Calculated properties

* Fe$_3$Ni$_2$Pd [Cmmm, No. 65]: r2SCAN meta-GGA mean Bader charge (Fe) 0.40 e, mean Bader charge (Ni) -0.24 e, mean Bader charge (Pd) -0.73 e
* AgMn$_3$O$_8$ [C2/m, No. 12]: r²SCAN+U mean Bader basin volume (Ag) 15.7 Å³, mean Bader basin volume (Mn) 7.5 Å³, mean Bader basin volume (O) 14.0 Å³